Ag2 Be1 Ge1 Se4 (I-4), selenium monovacancy by r2SCAN with HSE06 band edges → transition level above valence band (+2/+1) 0.21 eV, transition level below conduction band (+2/+1) 1.48 eV, transition level above valence band (+1/0) 0.39 eV, transition level below conduction band (+1/0) 1.30 eV, transition level above valence band (0/-2) 1.47 eV, transition level below conduction band (0/-2) 0.23 eV